First-principles data

| crystal | space group | method | V/N [Å³/atom] |
|---|---|---|---|
| Fe₃Co₅ | C2 | r2SCAN | 11.3 |
| In₂Ga₂Al₂SbAs₅ | P1 | LDA | 24.8 |